Within DFT-r2SCAN, Ca2O4Pt [Pbam, orthorhombic] is found to have a vibrational entropy (50 K) of 6.3 J/(mol K), a vibrational entropy (100 K) of 28.0 J/(mol K), a vibrational entropy (200 K) of 81.2 J/(mol K), a vibrational entropy (298 K) of 130.2 J/(mol K), a vibrational entropy (600 K) of 235.9 J/(mol K) and a vibrational entropy (1000 K) of 321.3 J/(mol K).
Mg2Ni6B [Fm-3m] was studied in DFT-r2SCAN, where its energy above hull equals 8 meV/atom, its cohesive energy equals 4.40 eV/atom, its states at Fermi level equals 0.78 per eV per atom, its unenhanced Sommerfeld coefficient equals 16.47 mJ/(mol K²) and its density equals 6.79 g/cm³.
Ti4GePN2 [P-6m2] (on the lattice of V4GePN2) was studied in PBEsol+DMFT, where its electronic heat capacity coefficient γ equals 7.056 mJ/(mol K²).
ordered Ga0.5Al0.5BN2 [Pm, monoclinic] was studied in DFT-r2SCAN, where its lowest optical phonon at the zone centre (negative if imaginary) equals 204.5 cm⁻¹, its mean linear thermal expansion coefficient at 300 K equals 3.529 10⁻⁶/K, its mean Grüneisen parameter at 300 K equals 1.077, its heat capacity at constant pressure at 300 K equals 52.72 J/(mol K) and its entropy at 298.15 K equals 33.384 J/(mol K).
Cr3Ga2Mn2 [R-3m, rhombohedral] was studied in DFT-r2SCAN, where its energy above hull equals 44 meV/atom, its cohesive energy equals 3.32 eV/atom, its states at Fermi level equals 0.44 per eV per atom, its unenhanced Sommerfeld coefficient equals 7.28 mJ/(mol K²) and its density equals 6.79 g/cm³.
Within r2SCAN+rVV10, La4SBr5 [C2/m] is found to have an energy above hull of 11 meV/atom, a cohesive energy of 4.81 eV/atom, a states at Fermi level of 0.25 per eV per atom, an unenhanced Sommerfeld coefficient of 5.8 mJ/(mol K²) and a density of 5.22 g/cm³.
Within PBEsol+DMFT, the (110) surface of MgCoAs [Pnma] (6.7 Å film) is found to have an electronic heat capacity coefficient γ of 13.398 mJ/(mol K²).
GaO4Sb [I4_1md, tetragonal] was studied in r2SCAN, quasi-harmonic to first order, at constant pressure, with the electrons' part, if any, where its heat capacity at constant pressure at 300 K by r2SCAN equals 108.6 J/(mol K).
amorphous Ta48Ti27La25 oxide was studied in r2SCAN+rVV10 (remark: a learned potential made the glass), where its vibrational entropy at 300 K equals 2.50 k_B per atom and its zero-point energy equals 68.4 meV/atom.
GeLaPRu2 [I4mm, tetragonal] (under biaxial strain of +2% in the (001) plane) was studied in PBEsol+DMFT, where its electronic heat capacity coefficient γ equals 4.675 mJ/(mol K²).
AgF6Te [Fm-3m, cubic] was studied in DFT-r2SCAN, where its vibrational entropy (50 K) equals 48.8 J/(mol K), its vibrational entropy (100 K) equals 114.4 J/(mol K), its vibrational entropy (200 K) equals 214.4 J/(mol K), its vibrational entropy (298 K) equals 283.2 J/(mol K), its vibrational entropy (600 K) equals 415.2 J/(mol K) and its vibrational entropy (1000 K) equals 515.2 J/(mol K).
Fe2Ni3Rh4 [C2/m, monoclinic] was studied in DFT-r2SCAN, where its energy above hull equals 82 meV/atom, its cohesive energy equals 5.04 eV/atom, its states at Fermi level equals 0.87 per eV per atom, its unenhanced Sommerfeld coefficient equals 18.45 mJ/(mol K²) and its density equals 10.23 g/cm³.